crystal & space group & case & method & remark & result \\
\hline
Ba$_{3}$MoO$_{6}$ & C2/m & (010) biaxial strain, ε = -1% & r2SCAN meta-GGA & - & lowest optical phonon at the zone centre (negative if imaginary) 52.95 cm⁻¹; mean electronic relative permittivity 4.486; long-wavelength refractive index (mean over directions) 2.118 \\
Cd$_{3}$Mg$_{2}$Se$_{5}$ & R-3m & applied [1-100]–[11-20] shear of +5.4% & PET-OMAD-S (machine-learned potential) & - & lowest optical phonon at the zone centre (negative if imaginary) 38.79 cm⁻¹ \\
IrLaSc & P4/nmm & - & PET-MAD-S 1.6 (machine-learned potential) & doubtful: it relaxed to a cell whose proportions differ from the given one's by over 8% & lowest optical phonon at the zone centre (negative if imaginary) 27.89 cm⁻¹ \\
Al$_{2}$V$_{2}$Zr & P4/mbm & - & MACE-MPA-0 (machine-learned potential) & - & lowest optical phonon at the zone centre (negative if imaginary) 52.39 cm⁻¹ \\
Ag$_{4}$Al & Immm & - & r2SCAN meta-GGA & - & lowest optical phonon at the zone centre (negative if imaginary) 57.66 cm⁻¹ \\
Na$_{2}$O$_{8}$PbSe$_{2}$ & R-3m & - & MACE-MPA-0 (machine-learned potential) & - & lowest optical phonon at the zone centre (negative if imaginary) -65.37 cm⁻¹ \\
IrN$_{2}$Pb$_{2}$Rh & Pmmm & - & HSE06 hybrid DFT & - & lowest optical phonon at the zone centre (negative if imaginary) -27.46 cm⁻¹ \\
AuGa$_{2}$LaZn & I-4m2 & - & AM05 & - & lowest optical phonon at the zone centre (negative if imaginary) 50.62 cm⁻¹ \\
Ca$_{2}$LaO$_{6}$Ta & R-3 & +1.6% (0001) biaxial strain, out-of-plane dimension fixed & r2SCAN meta-GGA & - & lowest optical phonon at the zone centre (negative if imaginary) 118.3 cm⁻¹; mean electronic relative permittivity 4.043; long-wavelength refractive index (mean over directions) 2.011; birefringence (extraordinary less ordinary index) -0.011 \\
BeCd$_{2}$S$_{2}$Se & Imm2 & - & r2SCAN meta-GGA & - & lowest optical phonon at the zone centre (negative if imaginary) 45.90 cm⁻¹; mean electronic relative permittivity 5.659; long-wavelength refractive index (mean over directions) 2.379 \\
MgO & R3m & - & MACE-MPA-0 (machine-learned potential) & - & lowest optical phonon at the zone centre (negative if imaginary) 101.3 cm⁻¹ \\
PdPtTa$_{2}$ & Cmmm & (001) biaxial strain, ε = +1% & HSEsol & - & lowest optical phonon at the zone centre (negative if imaginary) 57.31 cm⁻¹ \\
CInTi$_{2}$Y & P4/mmm & - & GGA-PBEsol & - & lowest optical phonon at the zone centre (negative if imaginary) 84.21 cm⁻¹ \\
AgPN$_{2}$ & I$\bar{4}$2d & - & PET-OMat-S (machine-learned potential) & - & lowest optical phonon at the zone centre (negative if imaginary) 93.10 cm⁻¹ \\
rhombohedral S & R-3 & at 1 GPa & r²SCAN+D3(BJ) & - & lowest optical phonon at the zone centre (negative if imaginary) 105.0 cm⁻¹ \\
CaS$_{2}$ & I4/mcm & - & PET-OMat-S (machine-learned potential) & - & lowest optical phonon at the zone centre (negative if imaginary) 103.2 cm⁻¹ \\